Q: What does PET-OMat-S (machine-learned potential) give for CoPtNi2Ag4 (I4mm)?
A: The conventional cell volume (16 atoms) is 238.5 Å³ and the volume per atom is 14.91 Å³.

Q: What does PBE give for Li₄AsVO₆ (C2, #5)?
A: The conventional cell volume (Z = 2) is 219.4 Å³.

Q: What does PBEsol give for La2YAlO6 (R-3)?
A: The conventional cell volume (hexagonal axes) is 385.9 Å³, the number of atoms in the cell is 30 and the volume per atom is 12.86 Å³.

Task: estimate the PET-OMat-S (machine-learned potential) result for WMoN₂ (P6₃/mmc, #194).
Answer: conventional cell volume 81.37 Å³ and number of formula units Z 2

Q: What does r2SCAN+rVV10 give for SnW₂Se₆ (P312, #149)?
A: The conventional cell volume (54 atoms) is 1240 Å³.

Task: estimate the PBEsol result for barium ferromolybdate (Ba₂FeMoO₆) (P4/mmm, #123).
Answer: conventional cell volume 129.7 Å³, number of atoms in the cell 10 and volume per atom 12.97 Å³

Task: estimate the r²SCAN result for AgTa(AsO₄)₂ (P-3m1, #164).
Answer: conventional cell volume (Z = 1) 167.0 Å³

Q: What does r²SCAN give for SrNd₄S₅F₄ (P4/nmm, #129)?
A: The conventional cell volume is 541.0 Å³ and the number of atoms in the cell is 28.